Computed values

With r2SCAN, we obtain for ScZrCoRu (space group P4mm) a ΔH$_{f}$ of -0.52 eV/atom.
With r2SCAN, we obtain for ZnGa$_{2}$Sn$_{2}$ (space group P4/mbm) a bare Drude plasma energy of 7.03 eV, a smallest eigenvalue of the unscreened plasma frequency tensor of 6.76 eV, a position of the lowest plasmon resonance of 13.28 eV, a Q$_{LSP}$ (−ε′/ε″) at 633 nm of 2.2, a solar energy absorption of an opaque layer of 13 % and a luminous transmittance of a 10 nm thick film of 17 %.
Calculations on NiPt$_{5}$Sb (space group P4/mmm) with r2SCAN+SOC yield a Ni orbital moment for magnetization along the a axis of 0.052 μB and an orbital moment μ$_{L}$ of Ni for b-axis magnetisation of 0.036 μB.
Calculations on CaCoGe$_{3}$ (space group Cmmm) with r2SCAN yield an EFG tensor eigenvalue V$_{zz}$ for Ca of 0.87 ×10²¹ V/m², an asymmetry parameter of the electric field gradient at Ca of 0.44, a magnitude of the Ca quadrupole coupling constant of 0.858 MHz, a highest Ca NQR frequency of 0.180 MHz, an EFG tensor eigenvalue V$_{zz}$ for Co of -3.97 ×10²¹ V/m² and an asymmetry parameter of the electric field gradient at Co of 0.56.
Calculations on Y2SnF8 (space group C2/m) with r2SCAN yield a cell volume per atom of 13.0 Å³/atom.
Calculations on the cubic LiZnP(110)/cubic Si(110) heterointerface with r2SCAN+rVV10 with HSE06 band edges yield a VBO (LiZnP relative to Si) of -0.187 eV and a CBO (LiZnP relative to Si) of 0.549 eV.
With r2SCAN+U, we obtain for CrV(PO$_{4}$)$_{2}$F$_{2}$ (space group P$\bar{1}$) (at 300 K) a κ$_{ph}$ ∥ a of 9.8 W/mK, a phonon thermal conductivity along b of 7.8 W/mK and a κ$_{ph}$ ∥ c of 11 W/mK.
With MACE-MPA-0+D3(BJ) (machine-learned potential), we obtain for ordered In$_{0.5}$Ga$_{0.5}$S$_{0.5}$Se$_{0.5}$ (space group R3m) a cell volume per atom of 25.9 Å³/atom.